Calculated properties

ordered KMg0.5Cd0.5P (Ibam) / r2SCAN+rVV10 / net spin moment 0.00 Bohr magnetons per atom
Li3HoBr6 (C2/m) / r2SCAN+rVV10 (remark: 4f moments left out) / net spin moment 0.00 Bohr magnetons per atom
CaMgCd (Imma) / DFT-r2SCAN / net spin moment 0.00 Bohr magnetons per atom
chromium disulfide (CrS2) (I-42d) / rev-vdW-DF2 (remark: doubtful: the cells may be in different spin or electronic states, so their differences needn't come from the stated change) / net spin moment 0.66 Bohr magnetons per atom
KPd2Br5 (C2/c) / r2SCAN+rVV10 / net spin moment 0.00 Bohr magnetons per atom
Ni4Sn3P9 (R3) / DFT-r2SCAN / net spin moment 0.00 Bohr magnetons per atom
Sn3SeS2 (Cmc21) / DFT-r2SCAN / net spin moment 0.00 Bohr magnetons per atom
thallium thiogallate (TlGaS2) (C2/c) / DFT-HSE06 / net spin moment 0.00 Bohr magnetons per atom
Nb3Re (P4/mmm) / DFT-PBEsol / net spin moment 0.00 Bohr magnetons per atom
elemental gallium (Ga) (R-3m) / r2SCAN+rVV10 / net spin moment 0.00 Bohr magnetons per atom
Ca6IrPt2 (P-62m) / DFT-r2SCAN / net spin moment 0.00 Bohr magnetons per atom
FeNbMoO7 (R3) / DFT-r2SCAN / net spin moment 0.00 Bohr magnetons per atom
NaGaTeO5 (P-1) / DFT-r2SCAN / net spin moment 0.00 Bohr magnetons per atom
CsBrF2 (P4/mmm) / r2SCAN+rVV10 / net spin moment 0.00 Bohr magnetons per atom
Li4NH (I41/a) / DFT-r2SCAN / net spin moment 0.00 Bohr magnetons per atom
ScTa4C3 (R-3m) / DFT-PBEsol / net spin moment 0.00 Bohr magnetons per atom
Pd2Cu3Zn2 (R-3m) / DFT-r2SCAN / net spin moment 0.00 Bohr magnetons per atom
LiPdS (P4/nmm) / DFT-r2SCAN (remark: the magnetic order is undecided) / net spin moment 0.00 Bohr magnetons per atom
YSiB (P63/mmc) / DFT-r2SCAN / net spin moment 0.00 Bohr magnetons per atom
elemental iodine (I) (I4/mmm) / DFT-PBE / net spin moment 0.00 Bohr magnetons per atom
Rb2SnTeO6 (P-31c) / DFT-r2SCAN / net spin moment 0.00 Bohr magnetons per atom
Li4Mo5F19 (C2/m) / r2SCAN+U (remark: the magnetic order is undecided) / net spin moment 0.00 Bohr magnetons per atom
cobalt sesquioxide (Co2O3) (P-1) / r2SCAN+U / net spin moment 0.00 Bohr magnetons per atom
NaCdSb (Pnma) / DFT-r2SCAN / net spin moment 0.00 Bohr magnetons per atom